First-principles data

With PBEsol, we obtain for Lu2AlAs3 (#187) a conventional cell volume (6 atoms) of 128.1 Å³.
Calculations on In5NP3As (#44) with PBEsol yield a volume of the unit cell of 471.2 Å³, a number of atoms in the cell of 20 and a volume per atom of 23.56 Å³.
With PBEsol, we obtain for LuInOSe2 (P4/nmm) a unit cell volume (Z = 2) of 202.8 Å³ and a volume per atom of 20.28 Å³.
Calculations on PbLaNaSeTe2 (#63) with MACE-MPA-0 (machine-learned potential) yield a unit cell volume (24 atoms) of 774.9 Å³ and a volume per atom of 32.29 Å³.
Calculations on LaAcCl6 (#2) with r²SCAN+rVV10 yield a cell volume V (Z = 2) of 439.5 Å³.
With SevenNet-l3i5 (machine-learned potential), we obtain for MgZnF4 (#109) a unit cell volume of 282.4 Å³ and a number of formula units Z of 4.
Calculations on MgNi8 (#123) with r²SCAN yield a volume of the conventional unit cell (Z = 4) of 397.4 Å³.
With PET-MAD-S 1.6 (machine-learned potential), we obtain for La2Pd4Pt3AuAg2 (#6) a unit-cell volume of 226.3 Å³ and a number of atoms in the cell of 12.
Calculations on CsDyMo2O8 (#13) with r²SCAN yield a unit-cell volume (24 atoms) of 387.6 Å³.
With r²SCAN+rVV10, we obtain for SrCd2Sb2 (#164) a volume of the conventional unit cell of 151.1 Å³, a number of formula units Z of 1 and a volume per atom of 30.21 Å³.
With r²SCAN, we obtain for BeP (#216) a cell volume (8 atoms) of 121.4 Å³.
With PBEsol, we obtain for SrMg2O3 (#71) a cell volume V of 145.8 Å³ and a number of atoms in the cell of 12.
With r²SCAN, we obtain for InN (Pnma) a unit-cell volume (Z = 12) of 384.2 Å³.
Calculations on MgTa2Ir3 (#123) with r²SCAN yield a unit cell volume (Z = 1) of 93.96 Å³.
With r²SCAN+D4, we obtain for orthorhombic zinc monoarsenide a conventional cell volume of 306.6 Å³ and a number of formula units Z of 8.
With PBEsol, we obtain for Hf2Ni4ZnGa (#164) a conventional cell volume of 111.2 Å³ and a number of formula units Z of 1.
With HSE06+D3, we obtain for AgBiOS (#129) a cell volume V of 135.0 Å³ and a number of formula units Z of 2.
Calculations on GeSi3 (#122) with GFN1-xTB (tight binding) yield a unit cell volume (16 atoms) of 360.9 Å³.
Calculations on fergusonite lutetium niobate (#15) with HSE06 yield a cell volume V of 286.3 Å³ and a number of atoms in the cell of 24.
Calculations on Fe7Ni5 (#123) with r²SCAN yield a volume of the conventional unit cell of 135.6 Å³, a number of atoms in the cell of 12 and a volume per atom of 11.30 Å³.
With PBE+D3(BJ), we obtain for WRuAs2Cl2 (P-6m2) a unit cell volume of 107.4 Å³ and a number of atoms in the cell of 6.
With r²SCAN, we obtain for MoSnS3Se (#12) a cell volume (24 atoms) of 554.8 Å³.
With PBE, we obtain for Na3La2(BO3)3 (#38) a volume of the unit cell (Z = 2) of 435.9 Å³.
With r²SCAN, we obtain for Fe2Be (#140) a unit cell volume of 122.4 Å³ and a number of formula units Z of 4.
With r²SCAN+rVV10, we obtain for SrPb3Se4 (I4/mmm) a volume of the conventional unit cell (Z = 2) of 469.4 Å³ and a volume per atom of 29.34 Å³.
Calculations on Sn2Pb2S3Se (Pmmm) with PBEsol yield a unit cell volume of 203.2 Å³ and a number of formula units Z of 1.
With r²SCAN, we obtain for SrGa3Ge (#107) a unit-cell volume (10 atoms) of 215.0 Å³.
With LDA, we obtain for LaN2 (#225) a volume of the unit cell of 185.6 Å³ and a number of formula units Z of 4.
With r²SCAN+U, we obtain for trisodium vanadate (Na3VO4) (#31) a unit-cell volume (16 atoms) of 235.2 Å³ and a volume per atom of 14.70 Å³.
Calculations on YNiGaAl3 (#63) with r²SCAN yield a unit cell volume of 407.3 Å³ and a number of atoms in the cell of 24.
With rev-vdW-DF2, we obtain for Mg3Cu2O4Cl2 (#139) a cell volume V of 276.7 Å³, a number of atoms in the cell of 22 and a volume per atom of 12.58 Å³.
With PBEsol, we obtain for NiCu3Ru5 (#44) a volume of the conventional unit cell of 224.1 Å³ and a number of atoms in the cell of 18.